Crystal & Symmetry & Method & Remark & ΔE relative to the F-43m configuration [meV/atom] \\
\hline
Ni6InGaN & P4/nmm & SCAN+rVV10 & doubtful: it includes the strain energy of another functional's geometry & -19.93 \\